According to r²SCAN+rVV10, Sc3TcPt2Sb3 [Imm2] has a formation enthalpy of -0.9 eV atom⁻¹.